Computed values

Within r²SCAN, Y₃Tl₂ in P4/mbm is found to have a mass density of 7.75 g/cm^3, an E_hull (compound itself excluded from the hull) of 58 meV atom⁻¹, an E_coh per atom of 3.76 eV per atom and a total DOS at the Fermi energy of 0.76 per eV per atom.
Within r²SCAN, RbAuBr₃ in C2/m is found to have an optical permittivity ε_opt of 9.88.
La₂YLuO₆ in Pm (-1% uniaxial deformation along [001]) was studied in GGA-PBE, where its average volume per atom equals 15.1 A^3/atom.
In the lab, unstrained AlP (zincblende, F-43m) shows a band gap of 2.52 eV (300 K, indirect). Within GGA-PBEsol, B3 AlP ([110], [001] shear strain component = +2.4%) is found to have a calculated band gap of 1.33 eV.
HfNb₅N₆ in P6̄m2 was studied in PET-MAD-S 1.6 (machine-learned potential), where its shear modulus (VRH average) equals 180.4 GPa, its VRH Young's modulus equals 435.8 GPa, its elastic constant C11 equals 492.3 GPa, its elastic constant C12 equals 167.2 GPa, its elastic constant C13 equals 83.69 GPa and its elastic constant C33 equals 580.9 GPa.
When Si (Fd-3m) is measured, the shear modulus is 66.6 GPa (isotropic aggregate from single-crystal elastic constants) and the Young's modulus is 163 GPa. Within PET-OMAD-S (machine-learned potential), Si-II is found to have a shear modulus (VRH average) of 46.18 GPa, a VRH Young's modulus of 121.8 GPa, an elastic constant C11 of 160.2 GPa, an elastic constant C12 of 118.8 GPa, an elastic constant C13 of 71.44 GPa and an elastic constant C33 of 165.8 GPa.
Within HSE, Na₂ZrO₃ in C2/m is found to have a calculated min. direct gap of 6.14 eV.
Within SevenNet-0 (machine-learned potential), Nb₂MnCoSb₂ in R3m is found to have an E_form of -0.12 eV per atom.
Within r²SCAN, of the electrons alone, at long wavelengths, Pb₂(C₂O₄)Cl₂ in C2/m is found to have an index of refraction (n) of 2.056 and a linear birefringence of 0.158.
Within r²SCAN+U, K₄FeCrO₈ in Pmn2₁ is found to have a mass density of 2.84 g/cm^3 and an E_hull (compound itself excluded from the hull) of 36 meV atom⁻¹.
MgSiO₂(OH)₂ in P2₁/c was studied in r²SCAN+rVV10, where its net magnetization equals 0.00 μB/atom.
Within r²SCAN+rVV10, WMoO₆ in Pc is found to have an E_form of -2.21 eV per atom.